{"compound": "Be2CuBaF8", "space_group": "C2/m, #12", "method": "r2SCAN shifted to the HSE06 gap", "RI at 589 nm (along b)": 1.40, "refractive index for 589 nm light polarised at an angle of 40° to the a-axis": 1.41, "index of refraction at 589 nm for light polarized 47° from the c-axis": 1.41}
{"compound": "CoK2H5", "space_group": "P4/mmm, #123", "method": "r2SCAN shifted to the HSE06 gap", "RI at 589 nm (polarization ⊥ c)": 1.70, "refractive index n in the crystallographic c direction at λ = 589 nm": 1.76}
{"compound": "PtCu2Br5", "space_group": "P1, #1", "method": "r2SCAN+rVV10 shifted to the HSE06 gap", "refractive index for 589 nm light polarised at an angle of 4° to the a-axis": 0.90, "refractive index at 589 nm for light polarized at 48° to b": 2.71, "index of refraction at 589 nm for light polarized 47° from the c-axis": 2.81}
{"compound": "Sr5GeBi2", "space_group": "Pnma, #62", "method": "r2SCAN shifted to the HSE06 gap+SOC", "refractive index na at 589 nm": 3.81, "RI at 589 nm (along b)": 3.67, "refractive index n in the crystallographic c direction at λ = 589 nm": 3.62}
{"compound": "Sr3Fe3N5", "space_group": "P-1", "method": "r2SCAN shifted to the HSE06 gap", "refractive index at 589 nm for light polarized at 24° to b": 3.14, "refractive index for 589 nm light polarised at an angle of 40° to the a-axis": 3.40, "index of refraction at 589 nm for light polarized 17° from the c-axis": 3.59}
{"compound": "CsLuZnSe3", "space_group": "Cmcm", "method": "r2SCAN+rVV10 shifted to the HSE06 gap", "refractive index na at 589 nm": 2.46, "RI at 589 nm (along b)": 2.33, "refractive index n in the crystallographic c direction at λ = 589 nm": 2.47}
{"compound": "C7H14Cl2N6OS2", "space_group": "P-1, #2", "method": "r2SCAN+rVV10 shifted to the HSE06 gap", "refractive index for 589 nm light polarised at an angle of 27° to the a-axis": 1.72, "refractive index at 589 nm for light polarized at 41° to b": 1.78, "index of refraction at 589 nm for light polarized 23° from the c-axis": 2.01}
{"compound": "Mn3Cr2NbP6O24", "space_group": "P1, #1", "method": "r2SCAN+U shifted to the HSE06 gap", "refractive index at 589 nm for light polarized at 46° to b": 1.30, "refractive index for 589 nm light polarised at an angle of 27° to the a-axis": 1.43, "index of refraction at 589 nm for light polarized 36° from the c-axis": 1.87}
{"compound": "C12H19N3O2", "space_group": "P-1, #2", "method": "r2SCAN+rVV10 shifted to the HSE06 gap", "refractive index for 589 nm light polarised at an angle of 30° to the a-axis": 1.55, "refractive index at 589 nm for light polarized at 38° to b": 1.67, "index of refraction at 589 nm for light polarized 41° from the c-axis": 1.71}
{"compound": "BeHgSe2", "space_group": "I-42d, #122", "method": "r2SCAN shifted to the HSE06 gap", "RI at 589 nm (polarization ⊥ c)": 3.21, "refractive index n in the crystallographic c direction at λ = 589 nm": 2.94}
{"compound": "ReBa2KN4", "space_group": "P21, #4", "method": "r2SCAN shifted to the HSE06 gap", "RI at 589 nm (along b)": 2.32, "index of refraction at 589 nm almost perpendicular to the ab-plane": 2.34, "refractive index for 589 nm light polarised at an angle of 3° to the a-axis": 2.38}
{"compound": "VRb2Cl3F", "space_group": "Immm, #71", "method": "r2SCAN+U+rVV10 shifted to the HSE06 gap", "refractive index na at 589 nm": 1.62, "RI at 589 nm (along b)": 1.68, "refractive index n in the crystallographic c direction at λ = 589 nm": 1.68}